PtCa₄ (No. 221) by HISS → volume of the conventional unit cell 187.0 Å³, number of atoms in the cell 5, volume per atom 37.41 Å³
Pd3Mg (I4/mmm) by EAM (force field) → volume of the conventional unit cell (8 atoms) 127.9 Å³